* hexagonal Ca₃SbBO₃ (space group #194), Te at the Sb position (TeSb): r²SCAN with HSE06 band edges emission width at 300 K (hole capture at charge 0) 0.39 eV
* cubic NaBa₄Sb₃O₁₂ (space group #229), vacant Ba site (VBa): r²SCAN with HSE06 band edges emission width at 300 K (electron capture at charge -1) 0.63 eV
* tetragonal ordered Mg₀.₅Cd₀.₅Te (space group #115), vacant Mg site (VMg): r²SCAN+rVV10 with HSE06 band edges (remark: further charges may be stable) emission width at 300 K (electron capture at charge -1) 0.34 eV
* monoclinic HfO2 (space group P21/c), Ta on Hf's site: hybrid DFT (HSE06) emission width at 300 K (hole capture at charge 0) 0.67 eV
* monoclinic BaSc₂Si₃O₁₀ (space group #11), vacant Ba site (VBa): r²SCAN with HSE06 band edges (remark: further charges may be stable) emission width at 300 K (electron capture at charge -1) 0.79 eV
* Mg₃Al₂Si₃O₁₂ garnet, Al-on-Si antisite defect (AlSi): r²SCAN with HSE06 band edges (remark: further charges may be stable) emission width at 300 K (electron capture at charge 0) 0.88 eV
* monoclinic Na₂Te₂O₅ (space group #15), Te-on-Na antisite defect (TeNa), site (0.17, 0.01, 0.71), multiplicity 8, Wyckoff letter f: r²SCAN with HSE06 band edges (remark: further charges may be stable) emission width at 300 K (hole capture at charge -1) 0.57 eV
* ZnV2O6 (space group Pbcn), Si on V's site: r²SCAN with HSE06 band edges (remark: further charges may be stable) emission width at 300 K (electron capture at charge 0) 0.59 eV
* monoclinic Ca₂V₂O₇ (space group #12), La at the Ca position (La_Ca): r²SCAN with HSE06 band edges (remark: further charges may be stable) emission width at 300 K (hole capture at charge 0) 0.69 eV
* zircon-type ScPO₄, Hf at the Sc position (HfSc): r²SCAN with HSE06 band edges (remark: further charges may be stable) emission width at 300 K (hole capture at charge 0) 0.67 eV
* Zn2Sn2AsP3 (space group C2), Sb on Sn's site: r²SCAN with HSE06 band edges emission width at 300 K (hole capture at charge 0) 0.28 eV
* orthorhombic LaV₂O₆(IO₃) (space group #57), Si at the vanadium position (Si_V), Wyckoff position 4c at (0.47, 0.25, 0): r²SCAN with HSE06 band edges (remark: further charges may be stable) emission width at 300 K (electron capture at charge 0) 0.61 eV
* β-Si3N4 (space group P63/m), interstitial Ag: r²SCAN with HSE06 band edges emission width at 300 K (hole capture at charge 0) 0.64 eV
* GaF3 (space group R-3c), Ce on Ga's site: r²SCAN with HSE06 band edges emission width at 300 K (hole capture at charge 0) 0.77 eV
* triclinic Li₈Ta₂O₉ (space group #2), Mg at the Li position (MgLi), 2i site at (0.29, 0.63, 0.05): r²SCAN with HSE06 band edges (remark: further charges may be stable) emission width at 300 K (hole capture at charge 0) 0.72 eV
* monoclinic ordered Sr₀.₂₅Ca₀.₇₅HfO₃ (space group #6), vacant Sr site (VSr): r²SCAN with HSE06 band edges (remark: further charges may be stable) emission width at 300 K (electron capture at charge -1) 0.69 eV
* NaCl-type KH, Nd at the K position (NdK): r²SCAN with HSE06 band edges emission width at 300 K (hole capture at charge +1) 0.63 eV
* alpha-MoO₃ (space group #62), H interstitial (Hᵢ): hybrid DFT (HSE06) (remark: further charges may be stable) emission width at 300 K (hole capture at charge 0) 0.55 eV
* tetragonal Ga₄GeSb₂Te (space group #121), F at the Te position (FTe): r²SCAN+rVV10 with HSE06 band edges emission width at 300 K (hole capture at charge 0) 0.28 eV
* tetragonal ZnCN₂ (space group #122), Al at the Zn position (AlZn): r²SCAN with HSE06 band edges (remark: further charges may be stable) emission width at 300 K (hole capture at charge 0) 1.03 eV
* monoclinic ordered AgAlSe₁.₅S₀.₅ (space group #5), vacant S site (VS): r²SCAN with HSE06 band edges emission width at 300 K (hole capture at charge -1) 0.32 eV
* W7MoSe16 (space group P-6m2), Re on Mo's site: r²SCAN+rVV10 with HSE06 band edges emission width at 300 K (hole capture at charge 0) 0.24 eV
* β-Y₂Si₂O₇ (space group #12), F at the O position (FO), 4i site at (0.38, 0, 0.71): r²SCAN with HSE06 band edges emission width at 300 K (hole capture at charge -1) 0.77 eV
* M-type LuTaO4 (space group C2/c), Cl on O's site, site 8f at 0.16 0.29 0.66: r²SCAN with HSE06 band edges (remark: further charges may be stable) emission width at 300 K (hole capture at charge 0) 0.66 eV